First-principles data

[r2SCAN+U] La₂CrO₅ (lanthanum chromium oxide) (space group Pnma, orthorhombic): ΔE to next VB (same spin) = 0.00 eV
[r2SCAN+D4] I₅LaO₁₆V (space group P2₁/c, monoclinic): magnetic moment per atom = 0.0 Bohr magnetons per atom
[vdW-DF-cx] HfS₂Se₂Sn (space group C2/m, monoclinic), Sb-for-Sn substitution (next to 4 S and 2 Se), 1 in every 4 substituted (remark: doubtful): net spin magnetic moment per cell = 0.194 μ_B, largest local spin magnetic moment μ_spin = 0.028 μ_B
[r²SCAN] Sr₂Cu₂O₅ (strontium copper oxide) (space group Pbam, orthorhombic): bulk/shear modulus ratio = 1.91, longitudinal sound velocity = 6.08 km/s, transverse speed of sound = 3.38 km/s, average acoustic velocity = 3.76 km/s, Debye temperature (ΘD) = 486 K, minimum lattice thermal conductivity = 1.3 W/mK
[r2SCAN+rVV10] La₃PS₂ (space group P3̄m1, trigonal): imaginary dielectric function ε2 (interband only) at 3 eV = 4.2, imaginary dielectric function ε2 (interband only) at 5 eV = 5.2
[HSE] SrMnGe (strontium manganese germanide) (space group P4/nmm, tetragonal): calculated bandgap energy = 0.0 eV
[PET-OMAD-S (machine-learned potential)] Ti₃MoGa₂ intermetallic (space group Cmmm, orthorhombic): formation energy per atom = -0.4 eV per atom
[r2SCAN+rVV10] cubic CsF(110)/orthorhombic Ba₂PdF₆(100) interface, fit 2: interfacial work of separation = 0.766 J m-2, shortest interfacial contact distance = 2.50 Å, interfacial dipole = -2.02 eV
[r²SCAN] Pd5Ag (space group Cmmm): Vzz at the Ag nucleus = -0.56 ×10²¹ V/m², EFG asymmetry (Ag) = 0.51
[r2SCAN+rVV10] Pb2(CN2)Br2 (space group C2/m): cell volume per atom = 23 Å^3/atom
[r²SCAN] ZrIrZnIn intermetallic (space group F4̄3m, cubic), under uniaxial strain of +2% in the [110] direction, other dimensions fixed: lowest zone-centre optic mode frequency (negative when imaginary) = 85.51 cm⁻¹
[HSE] GeO₉V₃ (space group Cc, monoclinic): ion-clamped dielectric constant = 4.14, index of refraction = 2.04, Δn = 0.073, R (below Eg) = 0.116, electronic polarizability αe = 23.1 Å³ per formula unit
[r2SCAN+U shifted to the HSE06 gap] LiNbO3-type manganese titanate: ordinary index no at 589 nm (E ⊥ c) = 2.44, c-axis refractive index at 589 nm = 2.28; vs lab value: MnTiO3 (pyrophanite, R-3): refractive index = 2.4414 (single crystal, at 671 nm, in the basal plane, relative to air), refractive index = 2.21 (single crystal, at 589 nm, along c, relative to air)
[r2SCAN+rVV10] C₁₆H₁₁NO₃ (space group P1̄, triclinic): average QTAIM charge of C = 0.20 e, average QTAIM charge of H = 0.16 e, average QTAIM charge of O = -1.21 e, average QTAIM charge of N = -1.34 e
[r2SCAN+U shifted to the HSE06 gap] Mg14MnCrO16 (space group Pmmm): calculated E_onset − Eg = 0.21 eV, photon energy at which the direct absorption coefficient reaches 10 μm⁻¹ = 4.85 eV, direct absorption coefficient at 589 nm = 0.00 per μm, ideal solar conversion efficiency of a 0.5 micron thick PV cell without phonon-assisted absorption = 2.4 %
[r2SCAN+rVV10] AgMgInSe₃ (silver magnesium indium selenide) (space group Cm, monoclinic): ρ = 4.94 g/cm³, ΔE vs. competing phases = 26 meV per atom, cohesion energy = 3.42 eV per atom
[r²SCAN] Zn₄BeS₅ (zinc beryllium sulfide) (space group I4̄, tetragonal), (210) surface plane: adsorption energy of intact H₂ (r²SCAN) = -0.07 eV
[PBEsol+DMFT] Ca2PdO4 (space group Fd-3m): maximum PM-phase persistent d-shell moment = 1.190 μ_B, instantaneous d-shell moment (maximum over sites) = 1.652 μ_B, mass enhancement m*/m = 2.055
[r2SCAN+rVV10] CrGeOS (space group Imm2, orthorhombic): calculated bandgap energy = 0.0 eV
[r²SCAN] PtAu₂F₈ (platinum gold fluoride) (space group P2₁/c, monoclinic): magnetic moment per atom = 0.2 Bohr magnetons per atom
[PET-OMAD-S (machine-learned potential)] C₂N₂V₃Zr (space group Pmmm, orthorhombic): polycrystalline shear modulus in the Voigt-Reuss-Hill approximation = 144.5 GPa, VRH Young's modulus = 368.9 GPa, VRH Poisson's ratio = 0.277, longitudinal sound speed in the polycrystalline material = 8.514 km/s, polycrystalline transverse sound velocity = 4.732 km/s, θD^el = 740.2 K
[r²SCAN] Ag₂HgS₄Si (space group Pmn2₁, orthorhombic) (remark: without LO-TO splitting): highest-frequency Γ mode without LO–TO splitting = 514 cm⁻¹
[HSE] BeN₂OSr₃(110) slab (space group P4/mmm, tetragonal), 5.3 Å thick layer: surface electron affinity (EA) = 1.5 eV
[HSE06+D3(BJ)] Hf₂SSe₅Sn (space group P3m1, trigonal), Zr-for-Sn substitution, 1 in every 4 substituted: calculated largest Eg near the Fermi energy = 0.658 eV, calculated highest occupied to lowest unoccupied eigenvalue gap = 0.658 eV
[HSE] Cs2KMn3Cl9 (space group R3m): calculated bandgap energy = 5.3 eV
[r²SCAN] RbSr(CO3)F (space group P-6m2): highest electromechanical coupling k² in the thickness-shear mode = 0.2 %, maximum e31,f of a clamped film = 0.08 C/m², largest piezoelectric energy harvesting (PEH) figure of merit = 0.1 GPa
[HSE] rutile titanium dioxide (space group P4₂/mnm, tetragonal), Ta-for-Ti substitution (remark: further charges may be stable): ZPL (h⁺ capture at q = 0) = 3.13 eV, Franck–Condon relaxation energy on hole trapping by the 0 charge state = 0.75 eV, ⟨ħω⟩ (h⁺ capture, initial q = 0) = 84 meV, lower-bound Huang-Rhys factor for capture of a hole by the defect with charge 0 = 9.0, classical barrier for nonradiative hole capture in charge state 0 = 1.88 eV, peak photon energy emitted if hole capture by the 0 charge state is radiative = 2.38 eV
[r²SCAN] Y6MnAl2 (space group P-62m): calculated bandgap energy = 0.0 eV
[r²SCAN] FeNi₄Rh₄ intermetallic (space group I4/mmm, tetragonal): imaginary dielectric function ε2 (interband only) at 0.5 eV = 138, imaginary dielectric function ε2 (interband only) at 0.75 eV = 80, imaginary dielectric function ε2 (interband only) at 1 eV = 57, imaginary dielectric function ε2 (interband only) at 1.25 eV = 49, imaginary dielectric function ε2 (interband only) at 1.5 eV = 42, imaginary dielectric function ε2 (interband only) at 2 eV = 29
[r2SCAN with HSE06 band edges] Hf₃N₂O₃ (space group Cmcm, orthorhombic), S-for-N substitution: trap level Et − Ev (-1/+1) = 3.43 eV, trap level Et − Ev (-2/-1) = 4.13 eV, trap level Et − Ev (-3/-2) = 4.41 eV
[r²SCAN] BaPbSi2O6 (space group Cmcm), neutral Pb vacancy, Pb-rich: formation energy of the unrelaxed defect = 7.10 eV, total moment difference (final − initial) = 2 μ_B
[r2SCAN+rVV10] AlSb2S4Cl (space group C2/m): calculated bandgap energy = 1.9 eV